DFT-r2SCAN predicts that monoclinic Sc2Rh3Ir3B4 [P2/m] has an E above hull of 51 meV per atom, a cohesive energy per atom of 6.58 eV/atom, a D(E_F) of 0.28 per eV per atom, a band-structure Sommerfeld coefficient γ_band of 7.9 mJ/(mol K²), a ρ of 11.1 g/cc and a heat of formation with spin-orbit effects included of -0.695 eV/atom.

DFT-r2SCAN predicts that cubic Rh7Pt [Fm-3m] has an E above hull of 7 meV per atom, a cohesive energy per atom of 5.48 eV/atom, a D(E_F) of 1.31 per eV per atom, a band-structure Sommerfeld coefficient γ_band of 24.72 mJ/(mol K²), a ρ of 13.66 g/cc and a heat of formation with spin-orbit effects included of -0.010 eV/atom.

DFT-r2SCAN predicts that orthorhombic YMnSe3 [Pnma] has an E above hull of 91 meV per atom, a cohesive energy per atom of 4.39 eV/atom, a D(E_F) of 0.26 per eV per atom, a band-structure Sommerfeld coefficient γ_band of 3.05 mJ/(mol K²) and a ρ of 5.88 g/cc.

DFT-r2SCAN gives trigonal Ta4Au2CN [P-3m1] an E above hull of 103 meV per atom, a cohesive energy per atom of 6.94 eV/atom, a D(E_F) of 0.43 per eV per atom, a band-structure Sommerfeld coefficient γ_band of 8.08 mJ/(mol K²), a ρ of 16.23 g/cc and a heat of formation with spin-orbit effects included of -0.564 eV/atom.